Calculated properties

ordered Hf0.25Ti0.75O2 (C222)
functional: DFT-PBEsol
unit cell volume (24 atoms): 287.2 Å³
volume per atom: 11.97 Å³

Sn2TeS (Pmn2_1)
functional: DFT-PBE
unit cell volume: 239.0 Å³
number of formula units Z: 2

Ag2SbGaTe4 (Fmm2)
functional: DFT-PBEsol
unit cell volume: 999.4 Å³
number of atoms in the cell: 32

Al4AsSb3 (Pmm2)
functional: DFT-PBEsol
unit cell volume: 219.7 Å³
number of formula units Z: 1
volume per atom: 27.46 Å³

ordered PbBr0.5Cl1.5 (Pmc2_1)
functional: r²SCAN+rVV10
unit cell volume (12 atoms): 318.1 Å³

Ba2Ge (Pnma)
functional: PET-MAD-S 1.6 (machine-learned potential)
unit cell volume (12 atoms): 466.3 Å³
volume per atom: 38.86 Å³

wulfenite (PbMoO4) (I41/a)
functional: mBEEF
unit cell volume (24 atoms): 368.8 Å³

BeB5P3 (P-42m)
functional: DFT-PBE
unit cell volume (Z = 1): 90.27 Å³

SnSi4C5 (P3m1)
functional: DFT-PBEsol
unit cell volume: 114.0 Å³
number of formula units Z: 1

CaZnSbH (R-3m)
functional: MACE-MPA-0 (machine-learned potential)
unit cell volume (hexagonal axes, 24 atoms): 501.6 Å³

Zr2HfN3 (P-3m1)
functional: rev-vdW-DF2
unit cell volume (Z = 1): 70.91 Å³
volume per atom: 11.82 Å³

Rb2AuCl (Fm-3m)
functional: DFT-HSE06
unit cell volume: 556.9 Å³
number of formula units Z: 4
volume per atom: 34.81 Å³

ScAl3O3N2 (R3m)
functional: DFT-r2SCAN
unit cell volume (hexagonal axes): 280.8 Å³
number of atoms in the cell: 27
volume per atom: 10.40 Å³

Ag3GeTe4 (Pm-3m)
functional: r²SCAN+rVV10
unit cell volume (Z = 1): 196.4 Å³

La2Mn2Fe15 (R-3m)
functional: DFT-r2SCAN
unit cell volume (hexagonal axes): 832.2 Å³
number of formula units Z: 3

CrRuCl6 (P-31m)
functional: r²SCAN+U
unit cell volume: 204.6 Å³
number of formula units Z: 1